Simulation summary

Within r2SCAN meta-GGA, Sb3SiSe6 in #146 is found to have a unit cell volume (hexagonal axes) of 976.5 Å³ and a number of formula units Z of 3.
Within r²SCAN+rVV10, NbPdSi in #62 is found to have a unit cell volume (12 atoms) of 179.4 Å³ and a volume per atom of 14.95 Å³.
CsSrPS4 in #11 was studied in r²SCAN+rVV10, where its unit cell volume equals 387.7 Å³ and its number of atoms in the cell equals 14.
Within r²SCAN+rVV10, Sc5SbTe4 in #166 is found to have a unit cell volume (hexagonal axes) of 759.6 Å³ and a number of atoms in the cell of 30.
Sr2Rh6As5 in #139 was studied in r2SCAN meta-GGA, where its unit cell volume (26 atoms) equals 491.1 Å³.
Within DFT (PBEsol), FePt5Zn4 in #123 is found to have a unit cell volume (Z = 1) of 138.7 Å³ and a volume per atom of 13.87 Å³.
rock-salt cadmium monosulfide in #225 was studied in PBE+D3, where its unit cell volume equals 161.1 Å³, its number of atoms in the cell equals 8 and its volume per atom equals 20.14 Å³.
Within PET-MAD-S 1.6 (machine-learned potential), HgTlGaSnBr4 in #8 is found to have a unit cell volume of 521.0 Å³ and a number of atoms in the cell of 16.
Within AM05, Cd2HgS2Se in #156 is found to have a unit cell volume of 314.5 Å³, a number of atoms in the cell of 12 and a volume per atom of 26.21 Å³.
CaMnIrO4 in #10 was studied in r2SCAN meta-GGA, where its unit cell volume (Z = 1) equals 85.92 Å³ and its volume per atom equals 12.27 Å³.
Within PET-MAD-S 1.6 (machine-learned potential), Ba2ZrPbO6 in P4/mmm is found to have a unit cell volume of 153.5 Å³ and a number of atoms in the cell of 10.
LuTa7Rh2 in #123 was studied in r2SCAN meta-GGA, where its unit cell volume (Z = 1) equals 176.5 Å³.
CdCo2P2 in #139 was studied in r²SCAN+rVV10, where its unit cell volume (Z = 2) equals 130.8 Å³.
Within MACE-MPA-0+D3(BJ) (machine-learned potential), cubic ScPb2TaO6 in Fm-3m is found to have a unit cell volume of 544.6 Å³ and a number of atoms in the cell of 40.
Within r2SCAN meta-GGA, MnCuAu2 in #225 is found to have a unit cell volume of 247.8 Å³ and a number of atoms in the cell of 16.
Within DFT (PBEsol), La3BC2N in #63 is found to have a unit cell volume of 481.0 Å³ and a number of formula units Z of 4.